Computed values

r²SCAN gives K2Mg5Pb3 in #139 an unscreened free-electron (Drude) plasma energy of 1.86 eV, a lowest unscreened intraband plasma energy over electric-field directions of 0.42 eV, a lowest-energy plasmon of 9.89 eV, a solar absorptance at zero transmittance of 48 %, a fraction of daylight transmitted by a 10-nm-thick film of 16 % and a width of the hyperbolic region of 0.16 eV.
r²SCAN predicts that TmAlSi in #63 has an unscreened free-electron (Drude) plasma energy of 4.46 eV, a lowest unscreened intraband plasma energy over electric-field directions of 3.30 eV, a lowest-energy plasmon of 15.97 eV, a solar absorptance at zero transmittance of 45 %, a fraction of daylight transmitted by a 10-nm-thick film of 21 % and a width of the hyperbolic region of 0.00 eV.
r²SCAN gives B11 TiAu in #129 an unscreened free-electron (Drude) plasma energy of 4.07 eV, a lowest unscreened intraband plasma energy over electric-field directions of 3.01 eV, a lowest-energy plasmon of 12.47 eV, a solar absorptance at zero transmittance of 44 %, a fraction of daylight transmitted by a 10-nm-thick film of 20 % and a width of the hyperbolic region of 0.01 eV.
r²SCAN+rVV10 predicts that Y5Bi4Se in #87 has an unscreened free-electron (Drude) plasma energy of 3.10 eV, a lowest-energy plasmon of 0.81 eV, a width of the transparency window above the plasmon of 0.00 eV, a solar absorptance at zero transmittance of 61 %, a fraction of daylight transmitted by a 10-nm-thick film of 33 % and a width of the hyperbolic region of 0.00 eV.
r²SCAN predicts that Sr2Pd6SnB in R-3m has an unscreened free-electron (Drude) plasma energy of 3.46 eV, a lowest unscreened intraband plasma energy over electric-field directions of 3.21 eV, a lowest-energy plasmon of 10.83 eV, a quasi-static Q_LSPR (−ε1/ε2) at 633 nm of 0.00, a solar absorptance at zero transmittance of 43 % and a fraction of daylight transmitted by a 10-nm-thick film of 30 %.
r²SCAN gives Ca3Pd5Al2 in P4/mbm an unscreened free-electron (Drude) plasma energy of 5.24 eV, a lowest unscreened intraband plasma energy over electric-field directions of 4.34 eV, a lowest-energy plasmon of 8.94 eV, a quasi-static Q_LSPR (−ε1/ε2) at 633 nm of 1.4, a solar absorptance at zero transmittance of 27 % and a fraction of daylight transmitted by a 10-nm-thick film of 48 %.
r²SCAN gives HfZr3Bi2As2 in #156 an unscreened free-electron (Drude) plasma energy of 2.32 eV, a lowest unscreened intraband plasma energy over electric-field directions of 2.05 eV, a lowest-energy plasmon of 17.38 eV, a solar absorptance at zero transmittance of 48 %, a fraction of daylight transmitted by a 10-nm-thick film of 27 % and a width of the hyperbolic region of 0.00 eV.
r²SCAN predicts that PdAu2Bi in #123 has an unscreened free-electron (Drude) plasma energy of 6.17 eV, a lowest unscreened intraband plasma energy over electric-field directions of 5.69 eV, a lowest-energy plasmon of 11.72 eV, a quasi-static Q_LSPR (−ε1/ε2) at 633 nm of 0.29, a solar absorptance at zero transmittance of 35 % and a fraction of daylight transmitted by a 10-nm-thick film of 21 %.
r²SCAN predicts that NbTcP in #62 has an unscreened free-electron (Drude) plasma energy of 3.22 eV, a lowest unscreened intraband plasma energy over electric-field directions of 2.81 eV, a lowest-energy plasmon of 22.63 eV, a solar absorptance at zero transmittance of 41 %, a fraction of daylight transmitted by a 10-nm-thick film of 16 % and a width of the hyperbolic region of 0.00 eV.
r²SCAN gives YbPb in P4/mmm an unscreened free-electron (Drude) plasma energy of 5.04 eV, a lowest unscreened intraband plasma energy over electric-field directions of 3.22 eV, a lowest-energy plasmon of 12.68 eV, a quasi-static Q_LSPR (−ε1/ε2) at 633 nm of 0.76, a solar absorptance at zero transmittance of 35 % and a fraction of daylight transmitted by a 10-nm-thick film of 36 %.
r²SCAN gives Ti2Ru3Ga in #123 an unscreened free-electron (Drude) plasma energy of 4.74 eV, a lowest unscreened intraband plasma energy over electric-field directions of 4.61 eV, a lowest-energy plasmon of 14.75 eV, a solar absorptance at zero transmittance of 46 %, a fraction of daylight transmitted by a 10-nm-thick film of 13 % and a width of the hyperbolic region of 0.00 eV.
r²SCAN predicts that Cu2ZnSi in #166 has an unscreened free-electron (Drude) plasma energy of 6.72 eV, a lowest unscreened intraband plasma energy over electric-field directions of 6.14 eV, a lowest-energy plasmon of 16.60 eV, a quasi-static Q_LSPR (−ε1/ε2) at 633 nm of 0.81, a solar absorptance at zero transmittance of 26 % and a fraction of daylight transmitted by a 10-nm-thick film of 15 %.
r²SCAN predicts that Y6BiS4 in #63 has an unscreened free-electron (Drude) plasma energy of 2.43 eV, a lowest unscreened intraband plasma energy over electric-field directions of 2.24 eV, a lowest-energy plasmon of 16.85 eV, a quasi-static Q_LSPR (−ε1/ε2) at 633 nm of 0.56, a solar absorptance at zero transmittance of 44 % and a fraction of daylight transmitted by a 10-nm-thick film of 51 %.
r²SCAN gives LaNiSi2 in #63 an unscreened free-electron (Drude) plasma energy of 4.33 eV, a lowest unscreened intraband plasma energy over electric-field directions of 3.26 eV, a lowest-energy plasmon of 15.38 eV, a solar absorptance at zero transmittance of 47 %, a fraction of daylight transmitted by a 10-nm-thick film of 29 % and a width of the hyperbolic region of 0.00 eV.
r²SCAN gives La3Pd7Ga2 in #139 an unscreened free-electron (Drude) plasma energy of 3.24 eV, a lowest unscreened intraband plasma energy over electric-field directions of 3.14 eV, a lowest-energy plasmon of 10.34 eV, a solar absorptance at zero transmittance of 48 %, a fraction of daylight transmitted by a 10-nm-thick film of 28 % and a width of the hyperbolic region of 0.00 eV.
r²SCAN gives Ni8Ga2P in #71 an unscreened free-electron (Drude) plasma energy of 3.75 eV, a lowest unscreened intraband plasma energy over electric-field directions of 3.14 eV, a lowest-energy plasmon of 17.70 eV, a quasi-static Q_LSPR (−ε1/ε2) at 633 nm of 0.39, a solar absorptance at zero transmittance of 37 % and a fraction of daylight transmitted by a 10-nm-thick film of 29 %.
r²SCAN predicts that La5Mg3 in #123 has an unscreened free-electron (Drude) plasma energy of 2.89 eV, a lowest unscreened intraband plasma energy over electric-field directions of 1.82 eV, a lowest-energy plasmon of 10.42 eV, a quasi-static Q_LSPR (−ε1/ε2) at 633 nm of 0.43, a solar absorptance at zero transmittance of 37 % and a fraction of daylight transmitted by a 10-nm-thick film of 24 %.
r²SCAN predicts that LaNi2Al5 in #71 has an unscreened free-electron (Drude) plasma energy of 4.88 eV, a lowest unscreened intraband plasma energy over electric-field directions of 4.36 eV, a lowest-energy plasmon of 14.64 eV, a solar absorptance at zero transmittance of 42 %, a fraction of daylight transmitted by a 10-nm-thick film of 19 % and a width of the hyperbolic region of 0.00 eV.
r²SCAN gives La3Ni2In3 in #189 an unscreened free-electron (Drude) plasma energy of 3.28 eV, a lowest unscreened intraband plasma energy over electric-field directions of 2.71 eV, a lowest-energy plasmon of 11.89 eV, a quasi-static Q_LSPR (−ε1/ε2) at 633 nm of 0.24, a solar absorptance at zero transmittance of 40 % and a fraction of daylight transmitted by a 10-nm-thick film of 27 %.
r²SCAN predicts that CrB-type niobium monoboride has an unscreened free-electron (Drude) plasma energy of 4.88 eV, a lowest unscreened intraband plasma energy over electric-field directions of 4.19 eV, a lowest-energy plasmon of 22.05 eV, a quasi-static Q_LSPR (−ε1/ε2) at 633 nm of 0.02, a solar absorptance at zero transmittance of 43 % and a fraction of daylight transmitted by a 10-nm-thick film of 25 %.
r²SCAN gives YCuGa2 in #63 an unscreened free-electron (Drude) plasma energy of 4.13 eV, a lowest unscreened intraband plasma energy over electric-field directions of 3.83 eV, a lowest-energy plasmon of 14.14 eV, a solar absorptance at zero transmittance of 44 %, a fraction of daylight transmitted by a 10-nm-thick film of 19 % and a width of the hyperbolic region of 0.00 eV.
r²SCAN gives Y2NiRhB2N2 in #115 an unscreened free-electron (Drude) plasma energy of 4.38 eV, a lowest unscreened intraband plasma energy over electric-field directions of 4.13 eV, a lowest-energy plasmon of 10.47 eV, a solar absorptance at zero transmittance of 51 %, a fraction of daylight transmitted by a 10-nm-thick film of 50 % and a width of the hyperbolic region of 0.00 eV.
r²SCAN gives Ti3FeRh2 in #65 an unscreened free-electron (Drude) plasma energy of 4.45 eV, a lowest unscreened intraband plasma energy over electric-field directions of 3.88 eV, a lowest-energy plasmon of 12.31 eV, a solar absorptance at zero transmittance of 43 %, a fraction of daylight transmitted by a 10-nm-thick film of 22 % and a width of the hyperbolic region of 0.00 eV.
r²SCAN gives zirconium trialuminide in #59 an unscreened free-electron (Drude) plasma energy of 2.80 eV, a lowest unscreened intraband plasma energy over electric-field directions of 2.49 eV, a lowest-energy plasmon of 16.42 eV, a solar absorptance at zero transmittance of 45 %, a fraction of daylight transmitted by a 10-nm-thick film of 17 % and a width of the hyperbolic region of 0.00 eV.